K2Cd(CN)4 (Fd-3m)
functional: PBE+D3
ΔEf: 0.0 eV/atom

CaAlSiH (P3m1, trigonal)
functional: HSE06
clamped-ion dielectric permittivity ε(∞): 11.5
optical index n: 3.39
linear birefringence: 0.290
normal-incidence reflectivity from ε∞: 0.297
high-frequency polarizability α∞: 13.0 Å³ per formula unit

orthorhombic bismuth trifluoride, negative charge carriers (e⁻)
functional: r²SCAN + SOC
thermoelectric power at 600 K and a carrier density of 1e+18 cm⁻³: -776 uV/K
thermoelectric power at 600 K and a carrier density of 1e+19 cm⁻³: -578 uV/K
thermoelectric power at 600 K and a carrier density of 1e+20 cm⁻³: -380 uV/K
thermoelectric power at 600 K and a carrier density of 1e+21 cm⁻³: -187 uV/K

Cu2ZnGeTe2S2 (Fmm2, orthorhombic)
functional: r2SCAN
ΔEf: -0.3 eV/atom

Rb3AcNp2S6 (C2/m, monoclinic)
functional: r²SCAN+rVV10
effective DOS Nv (T = 300 K): 7.1e+19 per cm³
energy offset ΔE to the next same-spin valence band: 0.00 eV
energy separation between the spin-up and spin-down valence-band maxima: 2.12 eV

La2Pt4Ge3P (Pm, monoclinic)
functional: r2SCAN
ΔEf: -1.1 eV/atom

CuTa2Sb3 (P-4m2)
functional: MACE-MPA-0 (machine-learned potential)
ΔEf: 0.0 eV/atom

Fe2InSi (P4/mmm, tetragonal)
functional: PBEsol
aggregate compressional wave velocity VP: 5.601 km/s
shear sound speed (polycrystalline): 3.128 km/s
Debye temperature from elastic constants: 445.2 K

stannite CuZn2GaSe4
functional: r²SCAN+rVV10
volume: 22 Å³/atom

Ca2Mg2GeSi (P4mm, tetragonal), B_Ge, in the growth that favours it most
functional: r²SCAN with HSE06 band edges
charge-state 0 formation energy (EF at the VB maximum): 1.83 eV
charge-state -1 formation energy (EF at the VB maximum): 1.84 eV

Rb3Tm2BiS6 (C2/m, monoclinic)
functional: r²SCAN+rVV10
volume: 27 Å³/atom

NaCu4O(PO4)2Cl (P21/c, monoclinic)
functional: HSE06
theoretical bandgap: 3.4 eV

Sr2Mg6Ge3 (P-62m, hexagonal)
functional: r2SCAN
number of interstitial electrons per formula unit: 1.40

SrLaCuGaO5 (Cm, monoclinic)
functional: r2SCAN
elastic tensor component C11: 208 GPa
elastic tensor component C12: 93.0 GPa
elastic tensor component C13: 60.9 GPa
elastic tensor component C22: 207 GPa
elastic tensor component C23: 93.1 GPa
elastic tensor component C33: 204 GPa

RbCaSb (P4/nmm, tetragonal)
functional: G0W0@r²SCAN (with r²SCAN's spin-orbit coupling added)
theoretical spin-orbit-corrected G0W0 minimum direct gap: 2.73 eV
lowest direct bandgap relative to the fundamental bandgap (one-shot GW with spin-orbit interaction): 0.05 eV

tetragonal YC2 (I4/mmm), -1% biaxial strain in the (001) plane
functional: HSE06
lowest ω_opt(Γ) (< 0 if imaginary): 349.3 cm-1

Rh2As (Fm-3m)
functional: r2SCAN
real relative permittivity (n² − k²) at 633 nm: 1.5
imaginary part of the dielectric constant at a wavelength of 633 nm: 16

CsYMnI6 (P312, trigonal)
functional: r²SCAN+U+rVV10
conduction-band effective mass: 1.60 mₑ

(2 1 0) aluminum fluoride surface (Pm-3m, cubic), terminated by half a plane of AlF2 over F
functional: r2SCAN
E − E_VBM of occupied surface states: 1.98 eV
empty surface state depth below EC: 0.18 eV
directionally averaged tensile surface stress: 2.1 N/m

TiPoO4 (P2/c, monoclinic)
functional: r²SCANh
remark: without LO-TO splitting
highest phonon wavenumber at q = 0 (without LO–TO splitting): 708 cm-1

BaPdIn4 (Pmma, orthorhombic)
functional: r2SCAN
nearest-neighbour bond length d(Pd–In): 2.63 Å
nearest-neighbour bond length d(Ba–Pd): 3.47 Å

CdSiAsP (Cc, monoclinic), hole transport
functional: r²SCAN + SOC
(PF/τ)_max (300 K, abs(S) ≥ 100 μV/K): 8.8 ×10¹⁰ W/(m K² s)

Sr2Au4Ga3Al (P-4m2), neutral Ga-on-Au antisite (site 1 of 3), 30-atom cell, from the pure elements
functional: PBEsol
defect formation energy: 0.2 eV

KMg2Cd2As3 (R-3m, rhombohedral)
functional: r²SCAN+rVV10 shifted to the HSE06 gap
RI (long-wavelength limit): 3.03
clamped-ion dielectric permittivity ε(∞): 9.19
refractive index at 589 nm: 3.31
optical birefringence (λ → ∞): 0.292
birefringence at 589 nm: 0.063
photon energy hν at the 1 per micron onset of direct absorption: 0.92 eV